{"formula": "V4Se3S5", "sg": "Cm", "xc": "rVV10", "unit cell volume [Å³]": 452.8, "number of atoms in the cell": 24}